Computed values

When orthorhombic Sc₃Ir₂Ga₉ [Immm, #71] is calculated with DFT-r2SCAN, the Ga–Ga nearest-neighbor distance is 2.47 Å, the shortest Ir–Ga bond length is 2.58 Å, the shortest Sc–Ir bond length is 2.90 Å and the shortest Sc–Ga bond length is 2.96 Å.
When rhombohedral InGaZnO₄ (11-20) with a hexagonal C (0001) overlayer is calculated with r2SCAN+rVV10 (remark: this method failed a lab check: work of separation), the ideal work of separation (W_sep) is 0.37 J/m2.
When the (110) surface of orthorhombic CdSiAsP [I2₁2₁2₁, #24] (As termination above CdSi and, on the other side, P termination above CdSi) is calculated with DFT-r2SCAN, the average surface energy of the two slab faces is 0.70 J/m2, the lowest empty surface level below the bottom of the conduction band is 0.43 eV and the mean tensile surface stress averaged over in-plane directions is 0.9 N/m.
We ran DFT-HSE06 on orthorhombic Pr₂Ti₃O₉ [Pnma, #62] (remark: 4f levels left out) and found that its computed smallest valence-to-conduction band separation at the same k-point is 3.86 eV.
We ran r2SCAN+U on Sr4MnF10 [I4/m] and found that its strontium phonon band centre is 153 1/cm, its manganese phonon band centre is 145 1/cm and its fluorine phonon band centre is 250 1/cm.
When tetragonal Sr₅BiNi₂O₁₀ [I4/mmm, #139] is calculated with r2SCAN+U, the plasma frequency is 1.80 eV, the root-mean-square Fermi velocity is 3.54 ×10⁵ m/s, the bulk resistivity × electron mean free path is 58.1 ×10⁻¹⁶ Ω m², the ωp,min is 1.66 eV, the maximum plasma energy ħω_p is 1.87 eV and the resistivity × MFP along the best axis is 54.6 ×10⁻¹⁶ Ω m².
When the CF/SbI₃ vdW heterojunction is calculated with HSE06 with r2SCAN's spin-orbit shift, the computed band gap of SbI₃ is 2.42 eV and the computed band gap of CF is 4.91 eV.
We ran r2SCAN+rVV10 on monoclinic CoPdSe₄ [P2/m, #10] and found that its magnetization M is 0.00 μB/atom.
We ran DFT-r2SCAN on Li2Ba3TaO6 [P-3m1] and found that its plasma frequency is 1.27 eV, its root-mean-square Fermi velocity is 2.92 ×10⁵ m/s, its bulk resistivity × electron mean free path is 93.7 ×10⁻¹⁶ Ω m², its ωp,min is 0.61 eV, its maximum plasma energy ħω_p is 1.49 eV and its resistivity × MFP along the best axis is 69.4 ×10⁻¹⁶ Ω m².
We ran DFT-HSE06 on a Cu interstitial in a-SiN₁.₃₃₃ (mean of the individual site values) (remark: this method missed its lab check in oxides; a learned potential made the glass) and found that its vertical transition level (0 → +1) relative to the valence band maximum is 1.29 eV, its energy separation from the vertical 0 → +1 level up to the conduction band edge is 2.93 eV, its vertical transition level (0 → -1) relative to the valence band maximum is 3.68 eV, its energy separation from the vertical 0 → -1 level up to the conduction band edge is 0.55 eV, its vertical transition level (-1 → 0) relative to the valence band maximum is 1.38 eV and its energy separation from the vertical -1 → 0 level up to the conduction band edge is 2.79 eV.
When tetragonal TaMn₄Ni₁₅ [P4/mmm, #123] is calculated with DFT-r2SCAN, the shortest Mn–Ni bond length is 2.49 Å, the Ni–Ni nearest-neighbor distance is 2.50 Å and the shortest Ta–Ni bond length is 2.53 Å.
We ran HSE06+D3(BJ) on Hf3Se4Te2 [C2/m] (at 1 GPa) and found that its computed minimum direct energy gap is 0.746 eV.